Formula, Space group, System, Functional, Remark, Result
"amorphous Al–Si–Sr–O–N (17.6 at.% Al, 17.2 at.% Si, 3.4 at.% Sr, 56.8 at.% O and 4.9 at.% N)", -, -, a learned potential, -, density 2.798 g/cm³; number density 75.300 atoms/nm³; mean coordination of the cations 4.402
O7Re2Sr, C2/c, without spin polarization, r2SCAN, -, density 8.00 g/cm³; cohesive energy 5.70 eV/atom
PbZn4Se5, Imm2, -, r2SCAN, -, density 5.658 g/cm³; mean distance to the nearest neighbour 2.499 Å; lattice constant a 4.062 Å; lattice constant b 21.58 Å; lattice constant c 5.782 Å; mean distance from the Zn site to its 4 nearest neighbours 2.470 Å
CuInSSe, C2/m, -, r2SCAN, -, density 5.517 g/cm³; mean distance to the nearest neighbour 2.379 Å; lattice constant a 12.67 Å; lattice constant b 3.947 Å; lattice constant c 7.052 Å; β of the conventional cell 99.04 °
Fe2MnO6Ti, R3, -, r2SCAN+U, -, density 4.92 g/cm³; energy above competing phases 25 meV/atom
CGa2NiW3, Fd-3m, -, r2SCAN, -, density 14.21 g/cm³; energy above competing phases 118 meV/atom; cohesive energy 6.07 eV/atom; states at Fermi level 0.50 per eV per atom
MgSiO2(CO3), P1, -, r2SCAN+rVV10, -, density 2.74 g/cm³
Cl6MgN2Zr3, P3m1, -, vdW-DF-cx, -, density 3.77 g/cm³; energy above competing phases 18 meV/atom; states at Fermi level 0.08 per eV per atom
Lu2Hf5N8, I4/mmm, -, r2SCAN, -, density 11.90 g/cm³; energy above competing phases 89 meV/atom; cohesive energy 7.14 eV/atom; states at Fermi level 0.13 per eV per atom
HgMg3Se3Te, Amm2, -, r2SCAN, -, density 4.621 g/cm³; mean distance to the nearest neighbour 2.627 Å; lattice constant a 4.352 Å; lattice constant b 8.697 Å; lattice constant c 12.11 Å; mean distance from Te to its 4 nearest neighbours 2.764 Å
AgGa5, Cmmm, -, r2SCAN, elastically unstable, density 7.18 g/cm³
amorphous Al78Ti22 oxide, -, -, r2SCAN+rVV10, a learned potential made the glass, density 3.347 g/cm³; Young's modulus 145.814 GPa; mean coordination of the cations 4.848; mean bond length 1.844 Å; formation energy -3.229 eV/atom
O3ScTl, Ibca, -, r2SCAN, -, density 7.36 g/cm³; energy above competing phases 59 meV/atom; cohesive energy 5.17 eV/atom
amorphous GePSeS (atomic ratio Ge:P:Se:S = 39:12:27:22), -, -, r2SCAN+rVV10, a learned potential made the glass, density 3.94 g/cm³
amorphous AsSbSe (atomic ratio As:Sb:Se = 10:45:45), -, -, r2SCAN+rVV10, a learned potential made the glass, density 5.362 g/cm³; Young's modulus 21.6 GPa; mean coordination 2.66; mean bond length 2.673 Å; formation energy -0.0954 eV/atom
amorphous Hf49Al24Si15Sc12 oxynitride with 28% N, -, -, r2SCAN+rVV10, a learned potential made the glass, density 6.832 g/cm³; Young's modulus 162.082 GPa; mean coordination of the cations 5.326; mean bond length 2.021 Å; formation energy -2.922 eV/atom
amorphous GeAsSe (atomic ratio Ge:As:Se = 16:31:53), -, -, r2SCAN+rVV10, a learned potential made the glass, density 4.33 g/cm³
In2NiTe4, R-3m, -, r2SCAN+rVV10, -, density 6.04 g/cm³; energy above competing phases 47 meV/atom; cohesive energy 3.20 eV/atom
F3GeIn, P2_1/m, -, r2SCAN+rVV10, -, density 4.48 g/cm³
Fe2VSi, Fm-3m, -, r2SCAN, -, density 7.10 g/cm³; energy above competing phases -20 meV/atom; cohesive energy 5.03 eV/atom; states at Fermi level 0.36 per eV per atom
amorphous Si16Te84, -, -, r2SCAN+rVV10, a learned potential made the glass, density 5.121 g/cm³; Young's modulus 18.598 GPa; mean coordination 2.460; mean bond length 2.684 Å; formation energy 0.072 eV/atom
CdCu2S4Ti, I-4, -, r2SCAN, -, density 4.29 g/cm³; cohesive energy 4.03 eV/atom
NY5, R-3m, -, r2SCAN, -, density 4.67 g/cm³
Fe2HfSe4, R-3m, -, r2SCAN+rVV10, -, density 6.32 g/cm³; energy above competing phases 18 meV/atom; cohesive energy 4.77 eV/atom; states at Fermi level 0.08 per eV per atom
HgLi2Tl, P4/mmm, -, r2SCAN+rVV10, -, density 9.29 g/cm³; energy above competing phases 1 meV/atom; cohesive energy 1.90 eV/atom; states at Fermi level 0.31 per eV per atom
amorphous In21.8Si10.7Sn4.4O63, -, -, r2SCAN+rVV10, a learned potential made the glass, density 5.525 g/cm³; Young's modulus 97.131 GPa; mean coordination of the cations 5.183; mean bond length 2.024 Å; formation energy -2.145 eV/atom
AcB6, Pm-3m, -, PBEsol, -, density 6.65 g/cm³; energy above competing phases -226 meV/atom; states at Fermi level 0.10 per eV per atom
Sc4SeSi2Te, P2/m, -, r2SCAN, -, density 4.187 g/cm³; mean distance to the nearest neighbour 2.741 Å; mean distance from Te to its 6 nearest neighbours 2.925 Å; mean distance from Se to its 6 nearest neighbours 2.867 Å
La2N6Zr3, C2/m, -, r2SCAN, -, density 6.23 g/cm³; energy above competing phases 74 meV/atom; cohesive energy 6.56 eV/atom
AuH2RbS2, Pm, -, r2SCAN, -, density 4.388 g/cm³; mean distance to the nearest neighbour 1.806 Å; lattice constant b 4.493 Å; lattice constant c 6.437 Å; β of the conventional cell 103.0 °; mean distance from the Rb site to its 12 nearest neighbours 3.423 Å
Pt3Se4, R-3m, -, r2SCAN+D4, -, density 10.63 g/cm³; energy above competing phases 26 meV/atom; states at Fermi level 0.31 per eV per atom
Co5Cu6Pt, P-62m, -, PBEsol, -, density 10.63 g/cm³; mean distance to the nearest neighbour 2.493 Å; lattice constant a 4.334 Å; lattice constant c 8.367 Å; mean distance from Co to its 12 nearest neighbours 2.517 Å; mean distance from Pt to its 12 nearest neighbours 2.545 Å